Computed values

AlW3 (Pm-3n, #223) by r2SCAN → root-mean-square band velocity at EF 5.72 10⁵ m/s, a-axis plasma frequency 4.64 eV, ωp (E ∥ b) 4.64 eV, plasma energy along the c direction 4.64 eV
Ta3WN4 (P-6m2) by r2SCAN → root-mean-square band velocity at EF 4.51 10⁵ m/s, a-axis plasma frequency 4.47 eV, ωp (E ∥ b) 4.47 eV, plasma energy along the c direction 4.16 eV
Ni2Se3 (P-31c, #163) by r2SCAN → root-mean-square band velocity at EF 3.20 10⁵ m/s, a-axis plasma frequency 2.25 eV, ωp (E ∥ b) 2.25 eV, plasma energy along the c direction 3.02 eV